DFT results

InAlAsSb [Pmn21], (110) facet, 3.7 Å thick / DFT-r2SCAN / calculated direct band gap 2.058 eV
Y2Te4O11 [C2/c] / DFT-r2SCAN / calculated smallest same-k valence-to-conduction gap with SOC 3.91 eV